DFT results

When monoclinic Zr3O3N2 in Cm (at 600 K) is calculated with r²SCAN, the median mean free path of heat carriers is 33 nm, the median vg of heat-carrying phonons is 3.5 km/s and the median relaxation time τ of the heat carriers is 7.9 ps.
When monoclinic Ca2NiIrO6 in P21/c is calculated with r²SCAN+U shifted to the HSE06 gap, the theoretical optical absorption onset relative to Eg is 0.07 eV, the E_onset (direct absorption, α = 10/μm) is 2.14 eV, the α_dir(589 nm) is 7.0 per μm and the ideal solar cell efficiency for a 0.5 μm thick absorber with direct absorption only is 23.8 %.
We ran r²SCAN+SOC on trigonal CaZnO2 in P3121 and found that its r2SCAN-calculated gap including spin-orbit effects is 2.91 eV.
When hexagonal ErRhSn in P-62m is calculated with r²SCAN, the 5d-projected electron count per Er site in the occupied bands is 2.1, the band center ε_5d − EF of occupied Er states is -2.45 eV, the 4d-projected electron count per Rh site in the occupied bands is 8.4, the band center ε_4d − EF of occupied Rh states is -2.31 eV, the 5s-projected electron count per Sn site in the occupied bands is 1.3 and the band center ε_5s − EF of occupied Sn states is -7.84 eV.
When ZrCl2 (phase not stated) is measured, the formation enthalpy is -120 kcal/mol, or -1.73 eV/atom (single crystal, 298.15 K). We ran r²SCAN+rVV10 on 3R-ZrCl2 and found that its formation energy is -2.04 eV per atom.
When rhombohedral ordered RhBiSe0.75S0.25 in R3 (+0.8% uniaxial strain along [11-20]) is calculated with PET-OMAD-S (machine-learned potential), the lowest zone-center optical phonon frequency (negative if imaginary) is 71.27 cm^-1.
When the interface between a-Si0.8Zr0.2O2 and ML WSe2 is calculated with r²SCAN with hybrid band edges (remark: a learned potential made the glass; this method failed its lab check), the conduction band lineup (Si0.8Zr0.2O2 measured from WSe2) is 2.166 eV and the valence band lineup (WSe2 measured from Si0.8Zr0.2O2) is 5.052 eV.
When rhombohedral ScAu6Zn8 in R-3 is calculated with r²SCAN, the interband contribution to ε2 at 0.5 eV is 88, the interband contribution to ε2 at 0.75 eV is 51, the interband contribution to ε2 at 1 eV is 35, the interband contribution to ε2 at 1.25 eV is 28, the interband contribution to ε2 at 1.5 eV is 23 and the interband contribution to ε2 at 2 eV is 23.
We ran r²SCAN on Li2Rh3B2 in Pbam (remark: metallic, and in good metals electrons carry most of the heat) and found that its Pugh's ratio B/G is 1.98, its P-wave velocity VP is 6.23 km/s, its sound velocity vT (shear mode) is 3.42 km/s, its average sound velocity is 3.81 km/s, its θD is 511 K and its amorphous limit of the lattice thermal conductivity is 1.5 W/mK.
When Be2Mg2Se3S in Cm is calculated with PET-MAD-S 1.6+D3(BJ) (machine-learned potential), the lowest zone-center optical phonon frequency (negative if imaginary) is 65.55 cm^-1.
When the Zn 2p3/2 level in rhombohedral ZnInAsTe in R3m is calculated with HSE, the binding energy relative to the valence band maximum is 1018.69 eV.
When triclinic BaSnVF6 in P1 is calculated with r²SCAN+U shifted to the HSE06 gap, the refractive index at 589 nm in a direction 43° from the a axis is 1.70, the refractive index at 589 nm in a direction 49° from the a axis is 1.72 and the refractive index at 589 nm for light polarized at 21° to b is 1.75.
When monoclinic Nb9O21(AsO4) in C2 is calculated with r²SCAN, the first-neighbor distance r(As–O) is 1.68 Å and the first-neighbor distance r(Nb–O) is 1.79 Å.
We ran r²SCAN on cubic Fe2VGa in Fm-3m and found that its mean atomic spin moment of iron including its induced spin density is 1.3 μB.
When orthorhombic ScHfNi in Pnma is calculated with r²SCAN, the g(EF) is 0.58 per eV per atom.
We ran r²SCAN on Sr2Au2Ga in C2/c and found that its bulk modulus B0 is 48 GPa.
When cubic YNi4Ag in F-43m is calculated with r²SCAN, the bare Drude plasma energy is 3.13 eV, the lowest-energy plasmon is 10.18 eV, the Q_LSP (−ε′/ε″) at 633 nm is 0.46, the fraction of incident sunlight absorbed by an opaque specimen is 37 %, the visible light transmission (VLT) through a 10 nm film is 25 % and the mean imaginary part of the interband dielectric function from 800 to 2500 nm is 48.
We ran r²SCAN on Rb2Sn(PO4)2 in P-3 and found that its bulk modulus B0 is 47 GPa.
When MnPtF6 in R-3 is calculated with HSE, the maximum local spin moment is 4.438 μB.
We ran r²SCAN on orthorhombic Sc3Mo in Pnma and found that its g(EF) is 0.68 per eV per atom.
We ran r²SCAN+rVV10 on RbAcVS4 in P21/m and found that its electron m* at 6° relative to [101] is 12 m_0, its electron m* at 10° relative to [10−1] is 18 m_0 and its electron effective mass along the b axis is 30 m_0.
When monoclinic MnWO3(SeO4) in P21/c is calculated with HSE06+D3, the average volume per atom is 12.7 Å³ per atom.
When the (112) surface of SrCaZn2F8 in I-4 (ending in F over F and F, from the bulk band edges) is calculated with r²SCAN, the surface electron affinity χ is 3.07 eV.
When Sr2Mg2As3 in C2/m is calculated with r²SCAN+rVV10, the theoretical bandgap is 0.68 eV.